Ag4TeSe5 (I4/m) by r2SCAN meta-GGA -> formation energy relative to the convex hull 17 meV/atom, cohesive energy (E_coh) 2.72 eV per atom, total DOS at the Fermi energy 0.45 per eV per atom, bare Sommerfeld coefficient 10.7 mJ/(mol K²), volumetric mass density 7.24 g/cm³, E_form (SOC) -0.073 eV per atom
Cr2NiPd8 (C2/m) by r2SCAN meta-GGA -> formation energy relative to the convex hull 37 meV/atom, cohesive energy (E_coh) 4.12 eV per atom, total DOS at the Fermi energy 0.87 per eV per atom, bare Sommerfeld coefficient 22.7 mJ/(mol K²), volumetric mass density 10.57 g/cm³
YZr2Zn6 (P6/mmm) by r2SCAN meta-GGA -> formation energy relative to the convex hull 39 meV/atom, cohesive energy (E_coh) 3.07 eV per atom, total DOS at the Fermi energy 0.47 per eV per atom, bare Sommerfeld coefficient 10.08 mJ/(mol K²), volumetric mass density 6.86 g/cm³
TmRuB2 (Pnma) by r2SCAN meta-GGA -> formation energy relative to the convex hull 0.0 meV/atom, total DOS at the Fermi energy 0.59 per eV per atom, bare Sommerfeld coefficient 5.56 mJ/(mol K²), volumetric mass density 10.07 g/cm³
Rb2CrNp2S6 (C2/m) by r2SCAN+rVV10 -> formation energy relative to the convex hull 64 meV/atom, cohesive energy (E_coh) 4.69 eV per atom, total DOS at the Fermi energy 0.29 per eV per atom, bare Sommerfeld coefficient 7.6 mJ/(mol K²), volumetric mass density 4.86 g/cm³, E_form (SOC) -1.612 eV per atom
Mg3Au2Pb (P4/mmm) by r2SCAN meta-GGA -> formation energy relative to the convex hull 29 meV/atom, cohesive energy (E_coh) 2.90 eV per atom, total DOS at the Fermi energy 0.31 per eV per atom, bare Sommerfeld coefficient 4.38 mJ/(mol K²), volumetric mass density 9.22 g/cm³, E_form (SOC) -0.442 eV per atom
Cs3Na2ZnF9 (P-3m1) by r2SCAN meta-GGA -> formation energy relative to the convex hull 32 meV/atom, cohesive energy (E_coh) 3.43 eV per atom, total DOS at the Fermi energy 0.92 per eV per atom, bare Sommerfeld coefficient 32.4 mJ/(mol K²), volumetric mass density 4.45 g/cm³
Zr6AgBi (Fmmm) by r2SCAN meta-GGA -> formation energy relative to the convex hull 81 meV/atom, cohesive energy (E_coh) 5.03 eV per atom, total DOS at the Fermi energy 0.98 per eV per atom, bare Sommerfeld coefficient 18.48 mJ/(mol K²), volumetric mass density 7.97 g/cm³, E_form (SOC) -0.106 eV per atom
LaFe2B6 (Immm) by r2SCAN meta-GGA -> formation energy relative to the convex hull 97 meV/atom, cohesive energy (E_coh) 6.00 eV per atom, total DOS at the Fermi energy 0.29 per eV per atom, bare Sommerfeld coefficient 6.12 mJ/(mol K²), volumetric mass density 6.17 g/cm³
Nb3Si (I-4) by r2SCAN meta-GGA -> formation energy relative to the convex hull 47 meV/atom, cohesive energy (E_coh) 6.44 eV per atom, total DOS at the Fermi energy 0.69 per eV per atom, bare Sommerfeld coefficient 6.48 mJ/(mol K²), volumetric mass density 7.47 g/cm³; vs observed: Nb3Si (A15, Pm-3n): Sommerfeld coefficient 24 mJ/(mol K²); Nb3Si (hexagonal): density 7.8 g/cm³
Ba2Au3Al5 (Ibam) by r2SCAN meta-GGA -> formation energy relative to the convex hull 34 meV/atom, cohesive energy (E_coh) 3.79 eV per atom, total DOS at the Fermi energy 0.49 per eV per atom, bare Sommerfeld coefficient 11.6 mJ/(mol K²), volumetric mass density 7.27 g/cm³, E_form (SOC) -0.585 eV per atom
MgMn2Pd9 (P4/mmm) by r2SCAN meta-GGA -> formation energy relative to the convex hull 4 meV/atom, cohesive energy (E_coh) 4.15 eV per atom, total DOS at the Fermi energy 0.86 per eV per atom, bare Sommerfeld coefficient 24.4 mJ/(mol K²), volumetric mass density 10.1 g/cm³
Y2Fe2RhIr2B4 (Fmmm) by r2SCAN meta-GGA -> formation energy relative to the convex hull 65 meV/atom, cohesive energy (E_coh) 6.25 eV per atom, total DOS at the Fermi energy 0.38 per eV per atom, bare Sommerfeld coefficient 9.8 mJ/(mol K²), volumetric mass density 9.23 g/cm³, E_form (SOC) -0.603 eV per atom
Sc2MgRh (Fm-3m) by r2SCAN meta-GGA -> formation energy relative to the convex hull 85 meV/atom, cohesive energy (E_coh) 4.27 eV per atom, total DOS at the Fermi energy 0.79 per eV per atom, bare Sommerfeld coefficient 7.44 mJ/(mol K²), volumetric mass density 4.76 g/cm³
La3Ni6Zn5 (Immm) by r2SCAN meta-GGA -> formation energy relative to the convex hull 36 meV/atom, cohesive energy (E_coh) 3.70 eV per atom, total DOS at the Fermi energy 0.60 per eV per atom, bare Sommerfeld coefficient 19.7 mJ/(mol K²), volumetric mass density 7.71 g/cm³
Zn3Al4 (P6/mmm) by r2SCAN meta-GGA -> formation energy relative to the convex hull 104 meV/atom, cohesive energy (E_coh) 2.58 eV per atom, total DOS at the Fermi energy 0.34 per eV per atom, bare Sommerfeld coefficient 5.60 mJ/(mol K²), volumetric mass density 4.61 g/cm³
Ba5Al5Sn (P-6m2) by r2SCAN meta-GGA -> formation energy relative to the convex hull 0.0 meV/atom, cohesive energy (E_coh) 3.30 eV per atom, total DOS at the Fermi energy 0.32 per eV per atom, bare Sommerfeld coefficient 8.4 mJ/(mol K²), volumetric mass density 4.36 g/cm³, E_form (SOC) -0.442 eV per atom
Ca3Au8Ge3 (C2/m) by r2SCAN meta-GGA -> formation energy relative to the convex hull 36 meV/atom, cohesive energy (E_coh) 3.75 eV per atom, total DOS at the Fermi energy 0.36 per eV per atom, bare Sommerfeld coefficient 12.0 mJ/(mol K²), volumetric mass density 11.2 g/cm³, E_form (SOC) -0.521 eV per atom
Rh3Ge2 (Cmcm) by r2SCAN meta-GGA -> formation energy relative to the convex hull 34 meV/atom, cohesive energy (E_coh) 5.30 eV per atom, total DOS at the Fermi energy 0.55 per eV per atom, bare Sommerfeld coefficient 6.45 mJ/(mol K²), volumetric mass density 10.33 g/cm³
Ba3NiAu (C2/m) by r2SCAN+rVV10 -> formation energy relative to the convex hull 45 meV/atom, cohesive energy (E_coh) 3.35 eV per atom, total DOS at the Fermi energy 0.79 per eV per atom, bare Sommerfeld coefficient 9.35 mJ/(mol K²), volumetric mass density 5.64 g/cm³, E_form (SOC) -0.271 eV per atom
MnTa4S10 (R3m) by r2SCAN+rVV10 -> formation energy relative to the convex hull 48 meV/atom, cohesive energy (E_coh) 5.60 eV per atom, total DOS at the Fermi energy 0.48 per eV per atom, bare Sommerfeld coefficient 17.1 mJ/(mol K²), volumetric mass density 6.32 g/cm³, E_form (SOC) -1.090 eV per atom
Hg2TiV2S6 (C2/m) by r2SCAN+rVV10 -> formation energy relative to the convex hull 89 meV/atom, cohesive energy (E_coh) 4.11 eV per atom, total DOS at the Fermi energy 0.31 per eV per atom, bare Sommerfeld coefficient 8.1 mJ/(mol K²), volumetric mass density 5.09 g/cm³, E_form (SOC) -0.941 eV per atom
Ti2Se3 (R-3c) by r2SCAN meta-GGA -> formation energy relative to the convex hull 51 meV/atom, cohesive energy (E_coh) 4.70 eV per atom, total DOS at the Fermi energy 0.21 per eV per atom, bare Sommerfeld coefficient 2.45 mJ/(mol K²), volumetric mass density 5.27 g/cm³
ZrMn4As2 (P42/mnm) by r2SCAN meta-GGA -> formation energy relative to the convex hull 88 meV/atom, cohesive energy (E_coh) 3.93 eV per atom, total DOS at the Fermi energy 0.72 per eV per atom, bare Sommerfeld coefficient 11.83 mJ/(mol K²), volumetric mass density 7.28 g/cm³
Y12Fe6Ga (Im-3) by r2SCAN meta-GGA -> formation energy relative to the convex hull 101 meV/atom, cohesive energy (E_coh) 4.22 eV per atom, total DOS at the Fermi energy 0.83 per eV per atom, bare Sommerfeld coefficient 37.2 mJ/(mol K²), volumetric mass density 5.22 g/cm³
Cu7Ag2 (I4/mmm) by r2SCAN meta-GGA -> formation energy relative to the convex hull 55 meV/atom, cohesive energy (E_coh) 3.61 eV per atom, total DOS at the Fermi energy 0.28 per eV per atom, bare Sommerfeld coefficient 6.03 mJ/(mol K²), volumetric mass density 9.54 g/cm³
AgMgSn2Te4 (P2/m) by r2SCAN+rVV10 -> formation energy relative to the convex hull 31 meV/atom, cohesive energy (E_coh) 3.14 eV per atom, total DOS at the Fermi energy 0.20 per eV per atom, bare Sommerfeld coefficient 3.68 mJ/(mol K²), volumetric mass density 6.50 g/cm³, E_form (SOC) -0.392 eV per atom
Rb2SnSb (Pbcm) by r2SCAN+rVV10 -> formation energy relative to the convex hull 0.0 meV/atom, cohesive energy (E_coh) 2.49 eV per atom, total DOS at the Fermi energy 0.12 per eV per atom, bare Sommerfeld coefficient 1.16 mJ/(mol K²), volumetric mass density 4.45 g/cm³, E_form (SOC) -0.515 eV per atom
LaYRhIr (F-43m) by r2SCAN meta-GGA -> formation energy relative to the convex hull 113 meV/atom, cohesive energy (E_coh) 5.89 eV per atom, total DOS at the Fermi energy 0.43 per eV per atom, bare Sommerfeld coefficient 4.04 mJ/(mol K²), volumetric mass density 10.11 g/cm³, E_form (SOC) -0.721 eV per atom
La3Pt2AuIn3 (P-62m) by r2SCAN meta-GGA -> formation energy relative to the convex hull 0.0 meV/atom, cohesive energy (E_coh) 4.78 eV per atom, total DOS at the Fermi energy 0.52 per eV per atom, bare Sommerfeld coefficient 10.89 mJ/(mol K²), volumetric mass density 10.17 g/cm³, E_form (SOC) -1.022 eV per atom
Y6Ge2PTe3 (C2/m) by r2SCAN+rVV10 -> formation energy relative to the convex hull 1 meV/atom, cohesive energy (E_coh) 5.34 eV per atom, total DOS at the Fermi energy 0.20 per eV per atom, bare Sommerfeld coefficient 5.6 mJ/(mol K²), volumetric mass density 5.64 g/cm³, E_form (SOC) -1.567 eV per atom
Sc5Ge4 (Pnma) by r2SCAN meta-GGA -> formation energy relative to the convex hull 0.0 meV/atom, cohesive energy (E_coh) 4.89 eV per atom, total DOS at the Fermi energy 0.45 per eV per atom, bare Sommerfeld coefficient 9.45 mJ/(mol K²), volumetric mass density 4.80 g/cm³